Simulation summary

Rh3PdSn4 (space group Pm) | DFT-r2SCAN | spectral reflectance R(λ) at 450 nm: 48 % | spectral reflectance R(λ) at 550 nm: 54 % | spectral reflectance R(λ) at 633 nm: 55 % | spectral reflectance R(λ) at 650 nm: 55 %
Al2Ir2La (space group P4/nmm), (101) surface plane | DFT-r2SCAN | surface energy σ: 1.62 J/m2